According to r2SCAN0, CsCeCdSe3 [Cmcm] has a μ_spin(Ce) of 1.01 μB.